DFT results

Crystal  Space group  Case  Functional  avg. surface energy γ_s [J m-2]  Half the trace of the mean surface stress tensor (tensile positive) [N/m]
Al₉Rh₂  P2₁/c, monoclinic  (001)-oriented surface, top layer half a layer of Rh, then 2 Al and, on the other side, top layer half a layer of Rh, then Al  DFT-r2SCAN  1.63  1.1
Mn₃VP₆O₂₄  R3, rhombohedral  (0001)-oriented surface, top layer Mn, then 3 O, 3 O, 3 P and 3 O  DFT-r2SCAN  1.22  0.0
ordered Mg₀.₇₅Hg₀.₂₅S  P4̄3m, cubic  (100)-oriented surface, top layer Mg (out of MgHg), then 2 S and, on the other side, top layer Hg (out of MgHg), then 2 S  DFT-r2SCAN  0.68  -0.4
SrPtGe3  I4mm  (101) surface, ending in half a plane of Sr over Ge  DFT-r2SCAN  0.89  1.3